DFT results

ordered Mg₀.₂Zn₀.₈ [I4/m] by BLYP -> electronic density of states near the Fermi level (within about 0.2 eV) 0.347 states/eV per atom
C1 In1 Ti3 [Cmmm], in the unit cell of Ti₃InN by r²SCAN -> electronic density of states near the Fermi level (within about 0.2 eV) 0.522 states/eV per atom
Cu1 Ta1 Ti1 [P4/nmm] by GAM -> electronic density of states near the Fermi level (within about 0.2 eV) 1.026 states/eV per atom
Co1 Pd2 Pt1 Si5 [P3m1] by r²SCAN -> electronic density of states near the Fermi level (within about 0.2 eV) 0.348 states/eV per atom